DFT results

formula & space group & system & method & zero phonon line (hole capture at charge 0) [eV] \\
\hline
BaZnO2 & P3121 & Mn on Zn's site & r²SCAN with HSE06 band edges & 2.18 \\